Calculated properties

r2SCAN+rVV10 run on CuMoTe2S6 [P21/m] finished: magnetic moment per atom = 0.00 μ_B/atom
HSE06 run on CdAl4SbAs3Se [Pm], +2.25% biaxial strain in the (100) plane, other dimensions held finished: calculated band gap Eg = 1.39 eV
r2SCAN run on BaNiSnGe2 [I4mm, no. 107] (remark: metallic, and in good metals electrons carry most of the heat) finished: electronic heat conductivity λe at 300 K by the Wiedemann–Franz–Lorenz law = 40 W/mK, bulk modulus divided by modulus of rigidity = 1.76, longitudinal sound velocity = 4.23 km s⁻¹, shear wave velocity = 2.41 km s⁻¹, vm = 2.68 km s⁻¹, Debye temperature (ΘD) = 284 K, κL,min = 0.64 W/mK
r2SCAN run on ZrPdSi3 [P2/m] finished: zz component of the Zr electric-field-gradient tensor in its principal axis system = -2.11 ×10²¹ V/m², asymmetry parameter of the electric field gradient at Zr = 0.73, Zr quadrupolar coupling magnitude = 8.98 MHz, highest Zr NQR frequency = 2.49 MHz, zz component of the Pd electric-field-gradient tensor in its principal axis system = 3.30 ×10²¹ V/m², asymmetry parameter of the electric field gradient at Pd = 0.88
r2SCAN run on YAgGe2S6 [C2/c, no. 15] finished: K = 43.9 GPa
r2SCAN run on WC-type NbN [P-6m2], dilute Ga solute (remark: it replaces Nb; with a chemical potential of -1.63 eV for the replaced atom) finished: solution energy E_sol (elemental solute reference) = 2.76 eV
r2SCAN run on Sc4Co2In5 [P2/m, no. 10] finished: Sc 3d PDOS at EF (states/eV/Sc atom) = 0.50, Co 3d PDOS at EF (states/eV/Co atom) = 0.24, In 5s PDOS at EF (states/eV/In atom) = 0.031, In 5p PDOS at EF (states/eV/In atom) = 0.31
r2SCAN run on Ca2PtAl3 [R-3m, no. 166] finished: compression modulus = 83 GPa
r2SCAN+SOC run on Mg4YSc3Ir2 [Amm2, no. 38], -2.25% biaxial strain in the (010) plane finished: calculated band gap Eg = 0.00 eV
r2SCAN run on La2Ni2SiAs [P-6m2] finished: density of electronic states g(E) within roughly 0.2 eV on either side of the Fermi level = 0.562 states/eV per atom, orientationally averaged unscreened plasma frequency = 2.980 eV, unscreened plasma energy in the basal plane = 3.617 eV, c-axis Drude plasma frequency = 0.695 eV, directionally averaged resistivity–mean free path product = 26.42 10⁻¹⁶ Ω m², product of resistivity and electron mean free path in the ab plane = 17.93 10⁻¹⁶ Ω m²
PBEsol+SOC run on Hf2CAs [P63/mmc, no. 194], -2% biaxial strain in the (0001) plane finished: density of electronic states g(E) within roughly 0.2 eV on either side of the Fermi level = 0.587 states/eV per atom, strain energy per atom = 9.976 meV atom⁻¹, avg. in-plane stress (+ = tension) = -4.620 GPa
r2SCAN run on Zr6MoIr5 [Cmmm, no. 65] finished: average QTAIM charge of Zr = 1.64 e, average QTAIM charge of Mo = -0.75 e, average QTAIM charge of Ir = -1.82 e